Sr2Au4Zn5 (Fmmm) by DFT (r2SCAN) → states at the Fermi level 0.43 per eV per atom
Zn3SiAs4 (Pmn2_1) by DFT (r2SCAN) → states at the Fermi level 0.46 per eV per atom
Ba2PdPt4Ge3 (P-4m2) by DFT (r2SCAN) → states at the Fermi level 0.51 per eV per atom
Mg2Rh2Zn3 (C2/m) by DFT (r2SCAN) → states at the Fermi level 0.26 per eV per atom
bixbyite-type thallic oxide by DFT (r2SCAN) → states at the Fermi level 0.048 per eV per atom
Ta3W (Cmmm) by DFT (r2SCAN) → states at the Fermi level 0.98 per eV per atom
MnPd6Al (P4/mmm) by DFT (r2SCAN) → states at the Fermi level 0.80 per eV per atom
CaLa2GaN (P4/mmm) by r2SCAN+rVV10 → states at the Fermi level 0.32 per eV per atom
LaRh2PdGa4 (R-3m) by DFT (r2SCAN) → states at the Fermi level 0.43 per eV per atom
Sc5Mg4Ga (P4/mmm) by DFT (r2SCAN) → states at the Fermi level 0.80 per eV per atom